DFT results

DFT (r2SCAN) gives Sn<sub>3</sub>PtTa<sub>2</sub> [No. 10] a volume of the unit cell of 1777 Å³ and a number of formula units Z of 13. DFT-PBE gives CrReS6 [P4/m] a cell volume V of 156.4 Å³, a number of atoms in the cell of 8 and a volume per atom of 19.55 Å³. r2SCAN+U gives Mn<sub>2</sub>TlS<sub>4</sub> [No. 10] a conventional cell volume (7 atoms) of 162.2 Å³ and a volume per atom of 23.17 Å³. B3LYP gives Sn<sub>12</sub>Ge<sub>11</sub>TeO<sub>48</sub> [No. 10] a unit cell volume of 801.4 Å³ and a number of formula units Z of 1. hybrid DFT (HSE06) gives InAuSn [I4/mmm] a unit cell volume of 280.5 Å³ and a number of atoms in the cell of 12. PBEsol+D3(BJ) predicts that ZnBaO<sub>2</sub> [No. 63] has a cell volume V (16 atoms) of 239.5 Å³. DFT (r2SCAN) gives (SF3)(BF4) [Pnma] a cell volume (36 atoms) of 479.2 Å³. DFT-PBEsol predicts that GeP<sub>2</sub> [No. 205] has a volume of the unit cell (Z = 4) of 208.3 Å³.